Computed values

compound & symmetry & method & remark & result \\
\hline
TlPaSe3 & Pm-3m & r2SCAN+rVV10 & - & volume of the unit cell 161.4 Å³; number of atoms in the cell 5 \\
TiZrN2 & P-6m2 & DFT (LDA) & - & volume of the unit cell 41.48 Å³; number of formula units Z 1; volume per atom 10.37 Å³ \\
NbVO4 & P2/m & DFT-PBE & not the ground state & conventional cell volume 66.90 Å³; number of formula units Z 1 \\
MgMn2Ga7Sn2 & C2/c & DFT-PBE & - & cell volume V 880.3 Å³; number of formula units Z 4 \\
Mg2La3Ag & P4/mmm & DFT-HSE06 & - & unit cell volume 181.9 Å³; number of atoms in the cell 6 \\
Co2Ni2IrAl5 & P2/m & DFT-PBEsol & - & cell volume 119.4 Å³; number of formula units Z 1 \\
LiNiIrF6 & P42nm & r2SCAN+U & - & unit-cell volume (Z = 2) 200.9 Å³ \\
Sc2MnNi2 & Immm & MACE-MPA-0 (machine-learned potential) & not the ground state & cell volume V (10 atoms) 161.3 Å³ \\
LiNbO3-type zinc tin trioxide & - & r2SCANh & - & volume of the conventional unit cell (hexagonal axes, 30 atoms) 336.0 Å³ \\
Ga2SbBi & P-4m2 & MACE-MPA-0 (machine-learned potential) & - & unit cell volume 124.8 Å³; number of formula units Z 1 \\
Ga4NAs2Sb & I-42m & DFT-PBEsol & - & unit-cell volume 324.2 Å³; number of atoms in the cell 16 \\
Ti2NiCu & P21/m & DFT (LDA) & - & cell volume (Z = 2) 103.9 Å³ \\